A nitrogen-on-sulfur substitution in Hg2CuBS4 (space group I-4, no. 82) (under the most favorable growth conditions for the defect) was studied in r2SCAN with HSE06 band edges, where its formation energy at the VBM for charge state +3 equals 4.50 eV, its formation energy at the VBM for charge state +1 equals 3.69 eV and its formation energy at the VBM for charge state -1 equals 4.38 eV.
Within MACE-MPA-0 (machine-learned potential), Al6MnSi2 (space group P-62m, no. 189) is found to have a formation energy from the elements of -0.06 eV per atom.
Within r2SCAN+rVV10, monoclinic zirconium triselenide (001) covered by tetragonal copper indium sulfide (110) is found to have a work of separation per unit area of 0.381 J m-2, a shortest interatomic distance across the interface of 2.89 Å and an interface dipole Δ of 0.0716 eV.
Zn4MgS3Se2 (space group R3m, no. 160) (under uniaxial strain of +1.2% in the [1-100] direction) was studied in GGA-PBEsol, where its minimum optical phonon frequency ω_min at the Γ point (imaginary modes negative) equals 38.10 1/cm, its mean clamped-ion dielectric constant equals 6.117 and its mean long-wavelength refractive index equals 2.473.